DFT results

Crystal & Symmetry & Case & Method & Sn Mössbauer shift δ (w.r.t. CaSnO$_{3}$ or SnO$_{2}$) [mm/s] & ΔE$_{Q}$(Sn) [mm/s] & EFG V$_{zz}$ (Sn) [×10²¹ V/m²] & EFG asymmetry parameter η at the Sn site \\
\hline
Mg$_{8}$In$_{5}$Sn & I$\bar{4}$, tetragonal & Mössbauer hyperfine parameters of 119Sn & r2SCAN & 2.35 & -1.61 & 19.4 & 0.00 \\
La$_{2}$Co$_{2}$Sn & C2/c, monoclinic & Mössbauer hyperfine parameters of 119Sn & r2SCAN & 1.72 & -0.19 & 2.23 & 0.49 \\
α-HC(NH$_{2}$)$_{2}$SnI$_{3}$ & Amm2, orthorhombic & Mössbauer hyperfine parameters of 119Sn & r2SCAN & 3.81 & -0.31 & 3.63 & 0.35 \\
Sr$_{8}$GaSn$_{2}$ & C2/m, monoclinic & Mössbauer hyperfine parameters of 119Sn & r2SCAN & 1.88 & -0.37 & 3.99 & 0.90 \\